BaBS3 [P2_1/c] was studied in G0W0 with the Bethe-Salpeter equation (from r2SCAN) (remark: estimated for the indirect exciton, with the direct one at 3.30 eV), where its calculated optical bandgap at the G0W0/BSE level equals 3.20 eV.
Within G0W0 with the Bethe-Salpeter equation (from r2SCAN), baddeleyite-type HfO2 is found to have a calculated optical bandgap at the G0W0/BSE level of 5.62 eV, a lowest direct exciton energy (G0W0+BSE) of 5.70 eV and a calculated electron–hole binding energy counted in the optical gap E_opt of 0.58 eV. In the lab, it shows a band gap of 5.8 eV (monoclinic).
WSnO4 [Pnna] was studied in G0W0 with the Bethe-Salpeter equation (from r2SCAN), where its calculated optical bandgap at the G0W0/BSE level equals 2.36 eV, its lowest direct exciton energy (G0W0+BSE) equals 2.39 eV and its calculated electron–hole binding energy counted in the optical gap E_opt equals 0.35 eV. In the lab, it shows a band gap of 1.7 eV (α, orthorhombic).
scheelite-type HfGeO4 was studied in G0W0 with the Bethe-Salpeter equation (from r2SCAN) (remark: estimated for the indirect exciton, with the direct one at 6.45 eV), where its calculated optical bandgap at the G0W0/BSE level equals 6.32 eV.